Calculated properties

Ni2SiO4 in Pnma
functional: r2SCAN+U
total magnetic moment: 0.00 μB per formula unit

trigonal Tl2HfO3 in P-3
functional: r2SCAN+rVV10
total magnetic moment: 0.00 μB per formula unit